Calculated properties

orthorhombic Ag3PS4 (100) grown on cubic BAs (110), coincidence cell 2 by r2SCAN+rVV10 with HSE06 band edges -> valence-band offset (Ag3PS4 minus BAs) -1.06 eV, conduction-band offset (Ag3PS4 minus BAs) -0.522 eV
cubic KBr (110) grown on orthorhombic Sc2Te3 (001) by r2SCAN+rVV10 with HSE06 band edges -> valence-band offset (KBr minus Sc2Te3) -3.41 eV, conduction-band offset (KBr minus Sc2Te3) 1.78 eV
cubic CdTe (110) grown on scheelite HfGeO4 (112), coincidence cell 4 by r2SCAN+rVV10 with HSE06 band edges -> valence-band offset (CdTe minus HfGeO4) 2.74 eV, conduction-band offset (CdTe minus HfGeO4) -2.21 eV
monoclinic Sr2B2O5 (101) grown on t-HfO2 (100) by r2SCAN+rVV10 with HSE06 band edges -> valence-band offset (Sr2B2O5 minus HfO2) -1.02 eV, conduction-band offset (Sr2B2O5 minus HfO2) -1.15 eV
Im-3 CoSb3(110) on Fd-3m Si(110) by r2SCAN+rVV10 with HSE06 band edges -> valence-band offset (CoSb3 minus Si) 0.30 eV, conduction-band offset (CoSb3 minus Si) -0.02 eV
Pmc21 AlInN2(100) [wurtzite (11-20)] on P63mc GaN(11-20), fit 2 by r2SCAN+rVV10 with HSE06 band edges -> valence-band offset (AlInN2 minus GaN) -0.0652 eV, conduction-band offset (AlInN2 minus GaN) -0.750 eV
monoclinic SrNb2O6 (101) grown on hexagonal CdSe (10-10) by r2SCAN+rVV10 with HSE06 band edges -> valence-band offset (SrNb2O6 minus CdSe) -2.67 eV, conduction-band offset (SrNb2O6 minus CdSe) 0.38 eV
cubic Si (110) grown on cubic GaP (110) by HSE06 hybrid DFT -> valence-band offset (Si minus GaP) 0.39 eV [measured: the interface of Si with GaP: valence band offset = 0.8 eV (Si's edge is the higher, no intralayer)]
I-42d ZnSnAs2(100) on P-4m2 InGaAs2(001) [zincblende (100)], fit 3 by r2SCAN+rVV10 with HSE06 band edges (remark: not checked against measurements) -> valence-band offset (ZnSnAs2 minus InGaAs2) 0.02 eV, conduction-band offset (ZnSnAs2 minus InGaAs2) 0.11 eV
tetragonal Sr2TiO4 (001) grown on tetragonal LaOF (001) by r2SCAN+rVV10 with HSE06 band edges -> valence-band offset (Sr2TiO4 minus LaOF) -0.592 eV, conduction-band offset (Sr2TiO4 minus LaOF) -3.45 eV
B1 MgO (100) grown on tetragonal AgAlS2 (101) by r2SCAN+rVV10 with HSE06 band edges -> valence-band offset (MgO minus AgAlS2) -2.20 eV, conduction-band offset (MgO minus AgAlS2) 1.30 eV
cubic InP (100) grown on tetragonal CdSnAs2 (100), coincidence cell 3 by r2SCAN+rVV10 with dielectric-dependent hybrid r2SCAN band edges (remark: not checked against measurements) -> valence-band offset (InP minus CdSnAs2) -0.51 eV, conduction-band offset (InP minus CdSnAs2) 0.83 eV
orthorhombic InS (010) grown on wurtzite-derived Mg2PN3 (100) by r2SCAN+rVV10 with HSE06 band edges -> valence-band offset (InS minus Mg2PN3) -0.29 eV, conduction-band offset (InS minus Mg2PN3) -3.55 eV
I-42d ZnSnP2(100) on P-4m2 Si3Ge(110) [diamond structure (100)], fit 2 by r2SCAN+rVV10 (remark: not checked against measurements) -> valence-band offset (ZnSnP2 minus Si3Ge) -0.65 eV, conduction-band offset (ZnSnP2 minus Si3Ge) 0.18 eV
B1 LiH (100) grown on cubic SrTiO3 (100) by r2SCAN+rVV10 with HSE06 band edges -> valence-band offset (LiH minus SrTiO3) 1.82 eV, conduction-band offset (LiH minus SrTiO3) 2.44 eV
monoclinic ZrSe3 (001) grown on rhombohedral Y6WO12 (10-11) by r2SCAN+rVV10 with HSE06 band edges -> valence-band offset (ZrSe3 minus Y6WO12) 2.60 eV, conduction-band offset (ZrSe3 minus Y6WO12) -0.872 eV